Computed values

Q: What does HSE12s give for intermetallic CoNi2Cu(110) in P4/mmm (3.5 Å film) (remark: doubtful: it includes the strain energy of another functional's geometry)?
A: The surface energy σ is 1.0 J m⁻².

Q: What does DFT-r2SCAN give for Cr4C3N(112) in Pmm2 (no spin)?
A: The surface energy σ is 3.5 J m⁻².